Simulation summary

When P4S10 [R3] is calculated with HSE06+D3, the IR intensity of the strongest mode (HSE06) is 460 km/mol per formula unit, the ΣI_IR/V (all modes, HSE06) is 7.28 km/mol per Å³, the HSE06 IR intensity ratio I_max/ΣI is 32 % and the HSE06 maximum zone-center phonon frequency without the non-analytical term correction is 735 cm^-1.